DFT (r2SCAN) gives Ti₂Au₈Al (space group Immm) an energy above hull of 75 meV/atom, a cohesive energy of 3.96 eV/atom, a states at Fermi level of 0.48 per eV per atom, an unenhanced Sommerfeld coefficient of 12.5 mJ/(mol K²), a density of 14.89 g/cm³ and a formation energy with spin-orbit coupling of -0.323 eV/atom.
DFT (r2SCAN) gives Hf3TaMn4 (space group P4/mmm) an energy above hull of 122 meV/atom, a cohesive energy of 5.02 eV/atom, a states at Fermi level of 0.75 per eV per atom, an unenhanced Sommerfeld coefficient of 14.16 mJ/(mol K²), a density of 11.91 g/cm³ and a formation energy with spin-orbit coupling of -0.034 eV/atom.
DFT (r2SCAN) predicts that FrHgSn (space group Cm) has an energy above hull of 34 meV/atom, a states at Fermi level of 0.32 per eV per atom, an unenhanced Sommerfeld coefficient of 2.22 mJ/(mol K²), a density of 7.43 g/cm³ and a formation energy with spin-orbit coupling of -0.265 eV/atom.
r2SCAN+rVV10 predicts that Cs₃Np₂ZrSe₆ (space group C2/m) has an energy above hull of 43 meV/atom, a cohesive energy of 4.57 eV/atom, a states at Fermi level of 0.32 per eV per atom, an unenhanced Sommerfeld coefficient of 9.1 mJ/(mol K²), a density of 6.23 g/cm³ and a formation energy with spin-orbit coupling of -1.669 eV/atom.
DFT (r2SCAN) gives TiCuSi (space group P-62m) an energy above hull of 25 meV/atom, a cohesive energy of 4.96 eV/atom, a states at Fermi level of 0.26 per eV per atom, an unenhanced Sommerfeld coefficient of 1.83 mJ/(mol K²) and a density of 5.65 g/cm³.
DFT (r2SCAN) predicts that Ag₈Si (space group I4/mmm) has an energy above hull of 99 meV/atom, a cohesive energy of 2.97 eV/atom, a states at Fermi level of 0.27 per eV per atom, an unenhanced Sommerfeld coefficient of 5.67 mJ/(mol K²) and a density of 9.68 g/cm³.
DFT (r2SCAN) predicts that Sc₅Pt₄Ge₆ (space group Immm) has an energy above hull of 36 meV/atom, a cohesive energy of 5.41 eV/atom, a states at Fermi level of 0.27 per eV per atom, an unenhanced Sommerfeld coefficient of 9.4 mJ/(mol K²), a density of 9.11 g/cm³ and a formation energy with spin-orbit coupling of -0.990 eV/atom.
DFT (r2SCAN) predicts that Hf₂Ir₆B (space group Fm-3m) has an energy above hull of 0.0 meV/atom, a cohesive energy of 7.77 eV/atom, a states at Fermi level of 0.34 per eV per atom, an unenhanced Sommerfeld coefficient of 7.11 mJ/(mol K²), a density of 19.39 g/cm³ and a formation energy with spin-orbit coupling of -0.893 eV/atom.
DFT (r2SCAN) predicts that V₅Ga₂Ge (space group I4/mcm) has an energy above hull of 48 meV/atom, a cohesive energy of 4.41 eV/atom, a states at Fermi level of 0.33 per eV per atom, an unenhanced Sommerfeld coefficient of 6.16 mJ/(mol K²) and a density of 6.86 g/cm³.
DFT (r2SCAN) predicts that La₂Pt₂Cu (space group Immm) has an energy above hull of 99 meV/atom, a cohesive energy of 5.54 eV/atom, a states at Fermi level of 0.72 per eV per atom, an unenhanced Sommerfeld coefficient of 8.50 mJ/(mol K²), a density of 10.92 g/cm³ and a formation energy with spin-orbit coupling of -0.903 eV/atom.
DFT (r2SCAN) predicts that CaPd₃Ge₂ (space group P6/mmm) has an energy above hull of 61 meV/atom, a cohesive energy of 4.35 eV/atom, a states at Fermi level of 0.43 per eV per atom, an unenhanced Sommerfeld coefficient of 6.12 mJ/(mol K²) and a density of 7.72 g/cm³.
r2SCAN+rVV10 predicts that FePtTe₄ (space group P2/m) has an energy above hull of 47 meV/atom, a cohesive energy of 3.73 eV/atom, a states at Fermi level of 0.40 per eV per atom, an unenhanced Sommerfeld coefficient of 5.64 mJ/(mol K²), a density of 8.53 g/cm³ and a formation energy with spin-orbit coupling of -0.207 eV/atom.
DFT (r2SCAN) predicts that ScRh₄CuGa₂ (space group P4/mmm) has an energy above hull of 0.0 meV/atom, a cohesive energy of 5.17 eV/atom, a states at Fermi level of 0.37 per eV per atom, an unenhanced Sommerfeld coefficient of 6.88 mJ/(mol K²) and a density of 9.86 g/cm³.
DFT (r2SCAN) gives Mn3Zn2N (space group P4132) an energy above hull of 22 meV/atom, a cohesive energy of 3.19 eV/atom, a states at Fermi level of 0.45 per eV per atom, an unenhanced Sommerfeld coefficient of 6.30 mJ/(mol K²) and a density of 7.19 g/cm³.
DFT (r2SCAN) predicts that TbMnGe (space group Pnma) has an energy above hull of 0.0 meV/atom, a states at Fermi level of 0.51 per eV per atom, an unenhanced Sommerfeld coefficient of 3.60 mJ/(mol K²), a density of 7.90 g/cm³ and a net moment without 4f moments of 0.00 μB per formula unit.
DFT (r2SCAN) predicts that RhIr₂Ga₃ (space group P4/mmm) has an energy above hull of 5 meV/atom, a cohesive energy of 5.23 eV/atom, a states at Fermi level of 0.27 per eV per atom, an unenhanced Sommerfeld coefficient of 3.78 mJ/(mol K²), a density of 14.02 g/cm³ and a formation energy with spin-orbit coupling of -0.514 eV/atom.